thallium tetrafluoroaluminate (C2/c) by PBE0 => net magnetic moment 0.00 μB/formula unit
CsHgTe (Immm) by r2SCAN meta-GGA => magnetic moment 0.00 μB per formula unit
KLiFe$_2$O$_4$ (R3) by r2SCAN meta-GGA => total spin moment per formula unit 0.00 μB
LiBiNi2O6 (R3) by r2SCAN meta-GGA => total magnetic moment 0.00 μB per formula unit
GdFe$_5$Si$_3$ (P4/mmm) by r2SCAN meta-GGA => total spin moment per formula unit 4.80 μB
GeO(SO4) (C2/c) by r2SCAN meta-GGA => total spin moment 0.00 μB per formula unit
Li$_5$CuF$_8$ (R$\bar{3}$m) by r2SCAN meta-GGA => net magnetic moment 0.00 μB/formula unit
NbMn$_4$In (F$\bar{4}$3m) by LDA+SOC (remark: other calculations of this phase find no net moment) => total magnetic moment per formula unit 6.54 μB
LiFe$_2$Co$_3$O$_8$ (R3m) by PBE+U => total spin moment per formula unit 0.00 μB
LaHgCd (P6/mmm) by r2SCAN meta-GGA => net moment 0.21 μB/formula unit
K$_6$RuAs$_4$ (P6$_3$mc) by r2SCAN meta-GGA => total magnetic moment 0.00 μB per formula unit
CaBi$_4$Nb$_2$O$_{11}$Te (Pmc2$_1$) by r2SCANh => magnetic moment 0.00 μB per formula unit
BaSc$_2$Zr$_2$Sb$_2$S (I4/mmm) by r2SCAN meta-GGA => total spin moment 0.00 μB per formula unit
MnAsS4 (C2/m) by HSEsol => net magnetic moment 2.27 μB per formula unit
LiHgI (Cmcm) by r2SCAN+rVV10 => magnetic moment 0.00 μB per formula unit
MgSn$_3$Sb$_3$As (Pm$\bar{3}$m) by r2SCAN meta-GGA => total spin moment 0.00 μB/formula unit
NaNiIO6 (P312) by r2SCAN+U+rVV10 => total magnetic moment 0.00 μB per formula unit
SrNi3 (R-3m) by DFT (PBEsol) => magnetic moment 0.79 μB per formula unit
RbPu$_2$F$_8$ (C2/m) by r2SCAN+U => total spin moment per formula unit 9.00 μB
Li$_8$TeCl$_6$ (Fm$\bar{3}$m) by r2SCAN+rVV10 => magnetic moment 0.00 μB per formula unit
Ti$_2$MoCr (P2$_1$/m) by r2SCAN meta-GGA => total magnetic moment per formula unit 0.00 μB
BaSnSb2S6 (C2/c) by r2SCAN+rVV10 => magnetic moment 0.00 μB/formula unit
Cr$_2$Te$_2$Se (P6$_3$/mmc) by r2SCAN+rVV10 => magnetic moment per formula unit 0.00 μB
Mg$_3$Be$_4$Te$_7$ (C2) by r2SCAN+rVV10 => net magnetic moment 0.00 μB per formula unit